formula & symmetry & functional & remark & net moment per formula unit [μB] \\
\hline
Y8CrV7O32 & I-4 & B3LYP & the magnetic order is undecided & 1.00 \\
LaPtIn & P-62m & r2SCAN+rVV10 & - & 0.00 \\
K2InFeF6 & Fm-3m & DFT (r2SCAN) & - & 0.01 \\
Sr2CrRuO6 & Cmc21 & PBE+U & - & 0.00 \\
MnFeSiO4 & P212121 & PBE+U & - & 0.00 \\
BaZn2Sb2 & Pnma & HSE06+D3 & - & 0.00 \\
LiZn2Ta2F15 & P3c1 & DFT (r2SCAN) & - & 0.00 \\
MnGe2O6 & P42/mnm & r2SCAN+U+rVV10 & - & 3.00 \\
MgBe2H6 & P-31m & hybrid DFT (HSE06) & - & 0.00 \\
TlSbP2S6 & P21 & r2SCAN+rVV10 & - & 0.00 \\
AgPdF4 & P21/c & DFT (r2SCAN) & - & 0.00 \\
Mn4B3 & Pnma & DFT (r2SCAN) & - & 0.00 \\